Computed values

Q: What does r2SCAN meta-GGA give for Mo1 Ti1 Zn6 (space group P4/mmm, no. 123)?
A: The C_abs/V of a small sphere in water (400–700 nm) is 14 μm²/μm³ and the C_abs/V of a small sphere in water (700–1350 nm) is 6.8 μm²/μm³.

Task: estimate the r2SCAN meta-GGA result for La2Pt3 (space group Immm).
Answer: C_abs/V of a small sphere in water (400–700 nm) 14 μm²/μm³ and C_abs/V of a small sphere in water (700–1350 nm) 7.4 μm²/μm³

Task: estimate the r2SCAN meta-GGA result for MgIn6Sn2 (space group P-3m1).
Answer: C_abs/V of a small sphere in water (400–700 nm) 4.2 μm²/μm³ and C_abs/V of a small sphere in water (700–1350 nm) 1.1 μm²/μm³

Q: What does r2SCAN meta-GGA give for As2 Sn2 Ti5 (space group Cmce, no. 64)?
A: The C_abs/V of a small sphere in water (400–700 nm) is 15 μm²/μm³ and the C_abs/V of a small sphere in water (700–1350 nm) is 6.0 μm²/μm³.

Q: What does r2SCAN meta-GGA give for Al14 Ta1 (space group P4_2/mnm, no. 136)?
A: The C_abs/V of a small sphere in water (400–700 nm) is 5.7 μm²/μm³ and the C_abs/V of a small sphere in water (700–1350 nm) is 1.7 μm²/μm³.

Task: estimate the r2SCAN meta-GGA result for In1 N1 Zr3 (space group P4/mbm, no. 127).
Answer: C_abs/V of a small sphere in water (400–700 nm) 14 μm²/μm³ and C_abs/V of a small sphere in water (700–1350 nm) 5.4 μm²/μm³

Q: What does r2SCAN meta-GGA give for MgHfCo2 (space group P4/mmm)?
A: The C_abs/V of a small sphere in water (400–700 nm) is 14 μm²/μm³ and the C_abs/V of a small sphere in water (700–1350 nm) is 4.8 μm²/μm³.

Q: What does r2SCAN meta-GGA give for Ag4 Ca2 Ga1 Zn3 (space group P-4m2, no. 115)?
A: The C_abs/V of a small sphere in water (400–700 nm) is 25 μm²/μm³ and the C_abs/V of a small sphere in water (700–1350 nm) is 2.3 μm²/μm³.

Q: What does r2SCAN meta-GGA give for Au1 Ga1 Y1 (space group P-6m2, no. 187)?
A: The C_abs/V of a small sphere in water (400–700 nm) is 20 μm²/μm³ and the C_abs/V of a small sphere in water (700–1350 nm) is 6.2 μm²/μm³.

Q: What does r2SCAN meta-GGA give for Sc2TiMnSi2 (space group P-4m2)?
A: The C_abs/V of a small sphere in water (400–700 nm) is 16 μm²/μm³ and the C_abs/V of a small sphere in water (700–1350 nm) is 5.2 μm²/μm³.

Task: estimate the r2SCAN meta-GGA result for C1 N1 Ti3 Zn1 (space group P-3m1, no. 164).
Answer: C_abs/V of a small sphere in water (400–700 nm) 16 μm²/μm³ and C_abs/V of a small sphere in water (700–1350 nm) 5.7 μm²/μm³

Task: estimate the r2SCAN meta-GGA result for Co1 Zn2 Zr6 (space group P-62m, no. 189).
Answer: C_abs/V of a small sphere in water (400–700 nm) 14 μm²/μm³ and C_abs/V of a small sphere in water (700–1350 nm) 5.0 μm²/μm³

Task: estimate the r2SCAN meta-GGA result for In3 Pd1 Pt2 Zr3 (space group P-62m, no. 189).
Answer: C_abs/V of a small sphere in water (400–700 nm) 12 μm²/μm³ and C_abs/V of a small sphere in water (700–1350 nm) 3.7 μm²/μm³

Q: What does r2SCAN meta-GGA give for K2Ga2Sn (space group I4/mmm)?
A: The C_abs/V of a small sphere in water (400–700 nm) is 13 μm²/μm³ and the C_abs/V of a small sphere in water (700–1350 nm) is 6.8 μm²/μm³.

Q: What does r2SCAN+rVV10 give for K2 Rb1 Sb3 Sn1 (space group Cm, no. 8)?
A: The C_abs/V of a small sphere in water (400–700 nm) is 8.6 μm²/μm³ and the C_abs/V of a small sphere in water (700–1350 nm) is 1.5 μm²/μm³.

Task: estimate the r2SCAN meta-GGA result for MgIr6P4 (space group P-6m2).
Answer: C_abs/V of a small sphere in water (400–700 nm) 9.0 μm²/μm³ and C_abs/V of a small sphere in water (700–1350 nm) 5.8 μm²/μm³

Task: estimate the r2SCAN meta-GGA result for NbV4Sn (space group F-43m).
Answer: C_abs/V of a small sphere in water (400–700 nm) 12 μm²/μm³ and C_abs/V of a small sphere in water (700–1350 nm) 3.8 μm²/μm³

Task: estimate the r2SCAN meta-GGA result for SrCuAlSi2 (space group I-4m2).
Answer: C_abs/V of a small sphere in water (400–700 nm) 9.9 μm²/μm³ and C_abs/V of a small sphere in water (700–1350 nm) 5.7 μm²/μm³

Task: estimate the r2SCAN meta-GGA result for Nb2 Ta3 Ti2 (space group C2/m, no. 12).
Answer: C_abs/V of a small sphere in water (400–700 nm) 17 μm²/μm³ and C_abs/V of a small sphere in water (700–1350 nm) 3.8 μm²/μm³

Task: estimate the r2SCAN meta-GGA result for rhombohedral chromium sesquiselenide.
Answer: C_abs/V of a small sphere in water (400–700 nm) 11 μm²/μm³ and C_abs/V of a small sphere in water (700–1350 nm) 4.8 μm²/μm³

Task: estimate the r2SCAN meta-GGA result for B2 Ru5 Sc2 Si1 (space group P4/mbm, no. 127).
Answer: C_abs/V of a small sphere in water (400–700 nm) 11 μm²/μm³ and C_abs/V of a small sphere in water (700–1350 nm) 8.1 μm²/μm³

Task: estimate the r2SCAN meta-GGA result for Ac1 Ba1 P2 Pd2 (space group P-3m1, no. 164).
Answer: C_abs/V of a small sphere in water (400–700 nm) 18 μm²/μm³ and C_abs/V of a small sphere in water (700–1350 nm) 8.7 μm²/μm³

Q: What does r2SCAN meta-GGA give for Ag1 Al1 Ca6 (space group I4/mmm, no. 139)?
A: The C_abs/V of a small sphere in water (400–700 nm) is 56 μm²/μm³ and the C_abs/V of a small sphere in water (700–1350 nm) is 4.8 μm²/μm³.

Task: estimate the r2SCAN meta-GGA result for Ni2 Pt1 V1 (space group I4/mmm, no. 139).
Answer: C_abs/V of a small sphere in water (400–700 nm) 7.2 μm²/μm³ and C_abs/V of a small sphere in water (700–1350 nm) 2.6 μm²/μm³

Q: What does r2SCAN meta-GGA give for ThAu2Si2 (space group I4/mmm)?
A: The C_abs/V of a small sphere in water (400–700 nm) is 12 μm²/μm³ and the C_abs/V of a small sphere in water (700–1350 nm) is 5.1 μm²/μm³.

Task: estimate the r2SCAN meta-GGA result for Al4 Fe5 V1 (space group P4/mmm, no. 123).
Answer: C_abs/V of a small sphere in water (400–700 nm) 11 μm²/μm³ and C_abs/V of a small sphere in water (700–1350 nm) 4.0 μm²/μm³

Q: What does r2SCAN meta-GGA give for As1 Pd3 Sn2 (space group Cmc2_1, no. 36)?
A: The C_abs/V of a small sphere in water (400–700 nm) is 15 μm²/μm³ and the C_abs/V of a small sphere in water (700–1350 nm) is 4.5 μm²/μm³.

Q: What does r2SCAN+rVV10 give for InTe3 (space group Cmcm)?
A: The C_abs/V of a small sphere in water (400–700 nm) is 17 μm²/μm³ and the C_abs/V of a small sphere in water (700–1350 nm) is 3.5 μm²/μm³.

Q: What does r2SCAN meta-GGA give for Al1 Ru2 Ta1 (space group P4/mmm, no. 123)?
A: The C_abs/V of a small sphere in water (400–700 nm) is 5.9 μm²/μm³ and the C_abs/V of a small sphere in water (700–1350 nm) is 3.0 μm²/μm³.

Q: What does r2SCAN meta-GGA give for Ga1 Sb1 Ti1 (space group P4/nmm, no. 129)?
A: The C_abs/V of a small sphere in water (400–700 nm) is 10 μm²/μm³ and the C_abs/V of a small sphere in water (700–1350 nm) is 7.0 μm²/μm³.

Q: What does r2SCAN meta-GGA give for Ir3 La4 (space group R-3m, no. 166)?
A: The C_abs/V of a small sphere in water (400–700 nm) is 13 μm²/μm³ and the C_abs/V of a small sphere in water (700–1350 nm) is 5.1 μm²/μm³.

Task: estimate the r2SCAN+rVV10 result for Au1 Ba3 Bi3 (space group Imm2, no. 44).
Answer: C_abs/V of a small sphere in water (400–700 nm) 15 μm²/μm³ and C_abs/V of a small sphere in water (700–1350 nm) 4.0 μm²/μm³